With AM05, we obtain for alpha-iron a unit cell volume of 21.62 Å³ and a number of atoms in the cell of 2. With r²SCAN+D3(BJ), we obtain for LuCuO2 in P63/mmc a unit cell volume (8 atoms) of 114.6 Å³.